DFT results

| Crystal | Space group | Theory | Fermi-surface average of v_F [10⁵ m/s] |
|---|---|---|---|
| intermetallic MoAu₃ | R3̄m, rhombohedral | DFT (LDA) | 5.145 |